Calculated properties

compound, symmetry, system, theory, remark, formation energy [eV per atom]
HfS2Cl2, P-1, -, r2SCAN+D3(BJ), -, -1.7
HfTiNi3CuGa2, P3m1, 2 + 2 superlattice, r2SCAN, -, -0.5
CdZn4Se4S, Imm2, -, r2SCAN, -, -0.8
MgRh2Al10, Cmcm, -, r2SCAN, -, -0.4
Ti2HfGa5, I4mm, -, vdW-DF3-opt1, doubtful: it includes the strain energy of another functional's geometry, -0.4
YbTh(PO4)2, C2, -, r2SCAN, -, -3.1
CrCd3, Pm-3m, -, MS0, not the ground state, 0.2
CrFe2Cu, I4/mmm, -, MACE-MPA-0 (machine-learned potential), -, 0.2
Sr2CaPd4Bi3, P-4m2, -, r2SCAN+rVV10, -, -0.7
Ta4FeCo3Ge4, P-43m, -, r2SCAN, -, -0.4
Mn3RuC, P-4m2, -, r2SCAN, -, 0.0
InAlGe2, P4/mmm, -, PBEsol, -, 0.1